Calculated properties

hafnium niobium selenide (HfNb2Se6) (space group C2/m); r2SCAN+rVV10; absolute local spin moment on Nb including SOC: 0.25 μB
barium neptunium ruthenium oxide (Ba2NpRuO6) (space group Fm-3m); r²SCAN; absolute local spin moment on Np including SOC: 1.20 μB; absolute local spin moment on Ru including SOC: 0.27 μB; total spin magnetization with SOC: 0.91 μB per formula unit
Fe3At8 (space group C2/m); r2SCAN+rVV10; absolute local spin moment on Fe including SOC: 3.50 μB
Y2TaMnSi2 (space group P-4m2); r²SCAN; absolute local spin moment on Ta including SOC: 0.33 μB; absolute local spin moment on Mn including SOC: 3.17 μB; total spin magnetization with SOC: 3.30 μB per formula unit
copper cadmium tin oxide (CuCdSnO4) (space group Imma); r2SCAN+U; absolute local spin moment on Cu including SOC: 0.70 μB
Mg-Ti-Au compound MgTiAu2 (space group Pmmm); r²SCAN; absolute local spin moment on Ti including SOC: 0.75 μB; total spin magnetization with SOC: 0.95 μB per formula unit
Mn-W-Ga compound Mn2WGa (space group Fm-3m); r²SCAN; absolute local spin moment on Mn including SOC: 3.25 μB; absolute local spin moment on W including SOC: 0.91 μB; total spin magnetization with SOC: 5.29 μB per formula unit
Mo-Mn-Pt compound MoMnPt6 (space group P4/mmm); r²SCAN; absolute local spin moment on Mo including SOC: 0.75 μB; absolute local spin moment on Mn including SOC: 4.21 μB; total spin magnetization with SOC: 5.77 μB per formula unit
Pb2VO(PO4)2 (space group P21/c); r2SCAN+U; absolute local spin moment on V including SOC: 0.72 μB
rubidium protactinium iridium oxide (RbPaIrO6) (space group Imma); r²SCAN; absolute local spin moment on Ir including SOC: 0.85 μB; total spin magnetization with SOC: 0.08 μB per formula unit
CsIrTeO6 (space group Imma); r²SCAN; absolute local spin moment on Ir including SOC: 0.59 μB
U-Ni-Zn compound UNiZn (space group P-62m); r²SCAN; absolute local spin moment on U including SOC: 1.68 μB
Gd-Np-Ru compound GdNpRu2 (space group P4/mmm); r²SCAN; absolute local spin moment on Gd including SOC: 7.17 μB; absolute local spin moment on Np including SOC: 2.87 μB; absolute local spin moment on Ru including SOC: 0.59 μB; total spin magnetization with SOC: 9.61 μB per formula unit
lithium lanthanum plutonium fluoride (Li2LaPuF8) (space group I-4); r²SCAN; absolute local spin moment on Pu including SOC: 4.33 μB; total spin magnetization with SOC: 4.88 μB per formula unit
Mn4CoAuN2 (space group P-6m2); r²SCAN; absolute local spin moment on Co including SOC: 1.72 μB
Ti2FeCoPt2Al2 (space group P-4m2); r²SCAN; absolute local spin moment on Ti including SOC: 0.22 μB; absolute local spin moment on Fe including SOC: 2.05 μB; absolute local spin moment on Co including SOC: 1.67 μB; total spin magnetization with SOC: 0.24 μB per formula unit